According to DFT (PBE), CuAgCl$_{2}$ in P4/mmm has a unit cell volume of 79.34 Å³ and a number of atoms in the cell of 4. According to hybrid DFT (HSE06), ReLaRb$_{2}$N$_{4}$ in I$\bar{4}$ has a unit cell volume of 349.4 Å³ and a number of formula units Z of 2. According to DFT (PBEsol), HfTiAuCu in P4mm (remark: doubtful: it relaxed to a cell whose proportions differ from the given one's by over 8%) has a unit cell volume (4 atoms) of 65.41 Å³. At the DFT (r2SCAN) level, HfTiPd4 in Pmma (remark: doubtful: it relaxed to a cell whose proportions differ from the given one's by over 8%) shows a unit cell volume of 385.1 Å³, a number of formula units Z of 4 and a volume per atom of 16.05 Å³. At the DFT (r2SCAN) level, In2Al2GaSb4As in Imm2 shows a unit cell volume of 604.0 Å³ and a number of formula units Z of 2. At the DFT (r2SCAN) level, Mn$_{3}$Sm$_{2}$Sb$_{4}$S$_{12}$ in C2/m shows a unit cell volume of 929.0 Å³, a number of atoms in the cell of 42 and a volume per atom of 22.12 Å³. According to PET-OMat-S (machine-learned potential), Li2AlGaI8 in C2 has a unit cell volume of 1077 Å³ and a number of atoms in the cell of 24. At the MACE-MPA-0 (machine-learned potential) level, HfZrSr$_{2}$O$_{6}$ in P4mm shows a unit cell volume of 145.7 Å³ and a number of formula units Z of 1. According to DFT (LDA), NaBeAs in P63/mmc has a unit cell volume (6 atoms) of 106.4 Å³. At the rVV10 level, GeSn$_{2}$S$_{3}$Se$_{3}$ in R3 shows a unit cell volume (hexagonal axes, Z = 3) of 652.9 Å³ and a volume per atom of 24.18 Å³. According to DFT (r2SCAN), In2AlBP4 in Cm has a unit cell volume (16 atoms) of 327.6 Å³. At the DFT (LDA) level, L12 SnPt$_{3}$ shows a unit cell volume of 63.45 Å³ and a number of formula units Z of 1. At the HISS+SOC level, Heusler GaNi$_{2}$Zr shows a unit cell volume of 220.9 Å³ and a number of atoms in the cell of 16. According to LAK, AlSc$_{3}$N$_{4}$ in P$\bar{4}$3m has a unit cell volume of 110.0 Å³, a number of formula units Z of 1 and a volume per atom of 13.75 Å³. At the hybrid DFT (HSE06) level, Ru$_{5}$NbGe$_{4}$ in P4/mmm shows a unit cell volume of 138.0 Å³ and a number of formula units Z of 1. According to MACE-MPA-0 (machine-learned potential), LiKO in P6$_{3}$/mmc has a unit cell volume of 85.17 Å³ and a number of formula units Z of 2. At the MEAM (force field) level, FeMn$_{3}$Co$_{4}$ in Im$\bar{3}$m shows a unit cell volume of 183.3 Å³ and a number of formula units Z of 2. According to hybrid DFT (HSE06), NiCu$_{3}$O$_{4}$ in Fmmm has a unit cell volume (Z = 4) of 337.7 Å³. At the DFT (r2SCAN) level, Cu$_{2}$Mn in Pbcm shows a unit cell volume of 447.1 Å³ and a number of formula units Z of 12. At the DFT (r2SCAN) level, BaLaCuS3 in Pnma shows a unit cell volume of 589.9 Å³ and a number of formula units Z of 4. At the DFT (r2SCAN) level, CaHfO3 in I4/mcm shows a unit cell volume (20 atoms) of 258.8 Å³. At the DFT (PBEsol) level, In$_{2}$Hf$_{4}$CO in P$\bar{3}$m1 shows a unit cell volume (Z = 1) of 134.6 Å³. At the DFT (PBEsol) level, HgK$_{2}$GeSe$_{4}$ in I$\bar{4}$2m shows a unit cell volume of 431.4 Å³ and a number of formula units Z of 2. According to HISS, Hg$_{2}$SeTe in R3m has a unit cell volume (hexagonal axes) of 760.0 Å³ and a number of formula units Z of 6. At the rigid-ion Morse (force field) level, BaTiO3 in Amm2 (remark: doubtful) shows a unit cell volume of 128.3 Å³, a number of atoms in the cell of 10 and a volume per atom of 12.83 Å³. According to DFT (PBE), MoCrN$_{2}$ in R$\bar{3}$m (remark: not the ground state) has a unit cell volume (hexagonal axes, 12 atoms) of 114.8 Å³ and a volume per atom of 9.563 Å³. According to DFT (PBEsol), CdZn3S2O2 in Amm2 has a unit cell volume of 272.4 Å³ and a number of formula units Z of 2. At the DFT (r2SCAN) level, Pd$_{6}$Cs$_{3}$Se$_{8}$ in Amm2 shows a unit cell volume (34 atoms) of 1052 Å³ and a volume per atom of 30.95 Å³. At the PET-MAD-S 1.6+D3(BJ) (machine-learned potential) level, In$_{3}$PAsSb in Imm2 shows a unit cell volume (12 atoms) of 348.7 Å³. According to vdW-DF3-opt1, epsilon1-Cu$_{3}$Ge in Pmmn has a unit cell volume of 98.34 Å³, a number of formula units Z of 2 and a volume per atom of 12.29 Å³. According to DFT (PBEsol), Co4Si3Ge in Im-3m has a unit cell volume of 173.2 Å³ and a number of formula units Z of 2. At the PET-OMAD-S (machine-learned potential) level, Sr2Ag in C2/m shows a unit cell volume (12 atoms) of 451.9 Å³ and a volume per atom of 37.66 Å³.